calcite-type InBO3 in R-3c by DFT (r2SCAN) => percent expansion of the a axis for 1% volume expansion 0.20, percent change in lattice parameter c per 1% change in volume 0.60
SrYSi4N7 in P63mc by DFT (r2SCAN) => percent expansion of the a axis for 1% volume expansion 0.34, percent change in lattice parameter c per 1% change in volume 0.32